r²SCAN gives orthorhombic zirconium orthogermanate (Cmmm) an a of 6.523 Å, a length of lattice vector b of 6.678 Å, a c-axis length of 3.062 Å, a mass density of 5.673 g/cm³, an average nearest-neighbor distance ⟨d$_{NN}$⟩ of 1.936 Å and a smallest first-neighbour distance of zirconium of 2.063 Å.
r2SCAN+rVV10 with HSE06 band edges predicts that Br on S's site in P2S7 (P21/c) (site 4e at 0.45 0.1 0.62, in the growth that favours it most) has a formation energy for E$_{F}$ in the middle of the band gap of 1.60 eV.